r²SCAN predicts that monoclinic B<sub>21</sub>O<sub>24</sub>N<sub>5</sub> (space group C2) has a proportion of the positive part of the thermal expansion coefficient α at 300 K cancelled by phonons with Grüneisen parameter γ < 0, from the r2SCAN functional of 108 % and an orientationally averaged coefficient of linear thermal expansion α<sub>L</sub> at 300 K from fully quasiharmonic r²SCAN calculations of -2.1 ppm/°C.